First-principles data

PBEsol gives Mg3Cd2O5 (space group I4/mmm) (+2.4% biaxial strain in the (100) plane) a c of 22.77 Å, a density ρ of 5.446 g/cc, an average nearest-neighbour interatomic distance of 2.181 Å, a shortest Mg–neighbor distance in the first coordination shell of 2.076 Å, a maximum distance from Mg to its first-shell neighbors of 2.332 Å and a perpendicular strain ε_⊥ along the (100) normal of -1.662 %.